## Pd8Sn2Bi in Immm
r²SCAN results
electrons per atom (filled shells, Bi 6s): 1.7
band centre from the Fermi level (filled shells, Bi 6s): -11.57 eV
electrons per atom (filled shells, Bi 6p): 3.1
band centre from the Fermi level (filled shells, Bi 6p): -4.36 eV

## Ca2CuO2Cl in R-3m
TPSS results
remark: doubtful: it includes the strain energy of another functional's geometry
formation energy: -2.23 eV per atom

## TmAu2 in I4/mmm
r²SCAN results
mean Bader basin volume (Tm): 14.0 Å³
mean Bader basin volume (Au): 23.0 Å³

## Be2Mg2Se3Te in R3m
N12 results
elastic constant C44: -14.88 GPa

## Nb2S9 in P-1, substitutional Cl impurity at the S site, lattice site 2i, frac. coords [0.4, 0.09, 0.21]
r2SCAN+rVV10 with HSE06 band edges results
transition level above valence band (0/-1): 0.69 eV
transition level below conduction band (0/-1): 1.35 eV

## Ti2Ir in I4/mmm
PET-OMat-S (machine-learned potential) results
remark: without LO-TO splitting
highest zone-center phonon: 352 cm⁻¹

## Ti2ZnN in Cmcm
r²SCAN results
resistivity times mean free path along worst axis: 30.7 ×10⁻¹⁶ Ω m²

## Cs2VH4F10 in P21/c
r2SCAN+U results
quadrupole coupling size (V): 9.20 MHz
highest NQR line (V): 1.97 MHz